wurtzite InP was studied in MACE-MPA-0 (machine-learned potential), where its cell volume equals 106.7 Å³, its number of atoms in the cell equals 4 and its volume per atom equals 26.68 Å³.